- h-tungsten trioxide (P6/mmm, hexagonal): r²SCAN + spin-orbit coupling VB spin splitting 0.00 meV, valence-band linear Rashba/Dresselhaus spin-splitting coefficient 0.00 eV Å, conduction-band split-off energy 0.31 eV, spin-splitting energy ΔE (CB) 0.00 meV, spin-splitting coefficient αCB 0.00 eV Å